Simulation summary

ordered Sn₀.₂₅Si₀.₃₇₅Ge₀.₃₇₅ (space group Cm)
functional: DFT-HSE06
atomic volume: 24.5 A^3/atom

ordered In₀.₈₇₅Ga₀.₁₂₅P (space group F4̄3m), hole-type charge carriers
functional: PBEsol on HSE06 bands with spin–orbit coupling
maximum phonon energy: 43 meV

NaBa4B10O18ClF2 (space group P21/c)
functional: DFT-r2SCAN
Ba 5p orbital occupancy per atom: 5.9
band center ε_5p − E_VBM of occupied Ba states: -10.20 eV
B 2p orbital occupancy per atom: 1.1
band center ε_2p − E_VBM of occupied B states: -5.33 eV
O 2p orbital occupancy per atom: 5.0
band center ε_2p − E_VBM of occupied O states: -3.08 eV

Pd2In3 (space group P-3m1), +2.4% uniaxial strain along [0001]
functional: TM
density of states N(E) averaged over approximately EF ± 0.2 eV: 0.284 states/eV per atom
σ_uniaxial (tensile > 0): 3.403 GPa

BaSc₂Te₄(100) slab (space group Pnma)
functional: r2SCAN+rVV10
surface IP: 4.21 eV

YCuO₂(112̄2) covered by GaSb(100)
functional: r2SCAN+rVV10
work of separation: 1.02 J/m^2
shortest nearest-neighbour distance across the interface: 1.89 Å
potential step due to the interface dipole: 1.74 eV

RuPdPt6 (space group P4/mmm)
functional: DFT-r2SCAN
density of states at the Fermi level with spin-orbit coupling: 1.43 per eV per atom

Pd₅AgAs₂ (space group Immm)
functional: DFT-r2SCAN
bare plasma frequency ωpl: 4.10 eV
rms band velocity at the Fermi level: 4.99 ×10⁵ m/s
resistivity–mean free path product (ρλ): 15.6 ×10⁻¹⁶ Ω m²
lowest plasma frequency ωp: 3.61 eV
max. plasma freq.: 4.57 eV
resistivity–mean free path product along the best axis: 12.8 ×10⁻¹⁶ Ω m²

BaAu₃Sn (space group P4/nmm)
functional: DFT-r2SCAN
interband imaginary permittivity ε″ at 3 eV: 8.4
interband imaginary permittivity ε″ at 5 eV: 5.4

La₅Ni₂Si (space group I4/mcm)
functional: DFT-r2SCAN
real part of the dielectric constant at a wavelength of 633 nm: -3.4
imaginary permittivity ε″ at 633 nm: 22

Zn₃Se₂S (space group Cc)
functional: DFT-r2SCAN
remark: without LO-TO splitting
top zone-centre optical mode: 308 cm-1

YCuHfS₄ (space group Imma), hole-type charge carriers
functional: r2SCAN with spin–orbit coupling
remark: The undoped crystal's own electrons and holes change the coefficient by 10 μV/K or more up to 10¹⁹ per cm³ at 600 K and up to 10²⁰ at 900 K, and the second set's often at heavier doping and lower temperature too. Those values, of which some even have their sign reversed, hang on the gap, and on giving electrons and holes the same relaxation time. r2SCAN usually makes a gap too narrow. HSE06 gives these bands a gap of 0.99 eV
maximum S²σ/τ at 300 K: 8.9 ×10¹⁰ W/(m K² s)
maximum S²σ/τ at 600 K: 24 ×10¹⁰ W/(m K² s)
maximum S²σ/τ at 900 K: 34 ×10¹⁰ W/(m K² s)

Y5Co4 (space group C2/m)
functional: DFT-r2SCAN
bare plasma frequency ωpl: 1.32 eV
rms band velocity at the Fermi level: 1.69 ×10⁵ m/s
resistivity–mean free path product (ρλ): 53.0 ×10⁻¹⁶ Ω m²
lowest plasma frequency ωp: 1.18 eV
max. plasma freq.: 1.52 eV
resistivity–mean free path product along the best axis: 44.4 ×10⁻¹⁶ Ω m²

Ba₄As₂O(101) covered by Ni₃S₂(213̄1), coincidence cell 2
functional: r2SCAN+rVV10
remark: this method failed a lab check: work of separation
work of separation: 1.06 J/m^2

Ag₂FeGaO₄ (space group P3̄m1), at 300 K
functional: r2SCAN+U
median heat-carrier MFP: 50 nm
v_median of heat-carrying phonons: 3.6 km s⁻¹
thermal-conductivity-weighted median phonon lifetime: 14 ps

Zr₂CuAs₄ (space group P4̄m2)
functional: DFT-r2SCAN
small-sphere absorption in water over the 400–700 nm range: 13 μm²/μm³
small-sphere absorption in water over the 700–1350 nm range: 4.0 μm²/μm³